Calculated properties

Crystal	Space group	System	Method	Distance from yttrium to the furthest atom in its first coordination sphere [Å]	Strain component in the direction normal to (001) [%]
monoclinic Y4In2O	P21/m	(001)-plane biaxial strain: -1%	DFT (r2SCAN)	2.208	0.786